DFT results

| Formula | Space group | Case | Theory | Remark | Formation energy with the Fermi level at midgap [eV] |
|---|---|---|---|---|---|
| leiteite (zinc metaarsenite) | - | oxygen self-interstitial (O_{i}), in the growth that favours it most | r2SCAN+rVV10 with HSE06 band edges | further charges may be stable | 0.97 |
| CdIn4As4S | R3m | fluorine-on-sulfur substitution (F_{S}), in the growth that favours it most | r2SCAN+rVV10 with HSE06 band edges | - | 0.81 |
| diamond-cubic Ge | Fd-3m | Ni on Ge's site, in the growth that favours it most | r2SCAN with HSE06 band edges | further charges may be stable | 1.54 |
| lithium hexafluorotantalate | R-3 | sulfur-on-fluorine substitution (S_{F}), in the growth that favours it most | r2SCAN with HSE06 band edges | further charges may be stable | 2.27 |
| BaGaF5 | P212121 | fluorine-site vacancy (V_{F}), site 4a at 0.12 0.65 0.17, in the growth that favours it most | r2SCAN with HSE06 band edges | further charges may be stable | -0.46 |
| Mg2AsN3 | Cmc21 | terbium-on-magnesium substitution (Tb_{Mg}), in equilibrium with the phases into which the crystal would decompose | r2SCAN with HSE06 band edges | - | 1.35 |
| ordered LiTa0.5Nb0.5O3 | R3 | manganese-on-lithium substitution (Mn_{Li}), site 3a at 0 0 0, in the growth that favours it most | r2SCAN with HSE06 band edges | further charges may be stable | -1.77 |
| AgZn2AlTe4 | I-42m | zinc-site vacancy (V_{Zn}), in the growth that favours it most | r2SCAN+rVV10 with HSE06 band edges | - | 0.23 |